| Compound | Symmetry | System | Method | Density of states within about 0.4 eV of the Fermi level [states/eV per atom] | Spin polarisation near the Fermi level [%] | Largest spin moment on one atom [μB] | Energy relative to the R-3m order with 100% unlike pairs [meV/atom] |
|---|---|---|---|---|---|---|---|
| MnFeCo4Ga2 | R-3m | R-3m order with 50% unlike pairs | PBEsol | 0.611 | 22.24 | 2.859 | 45.41 |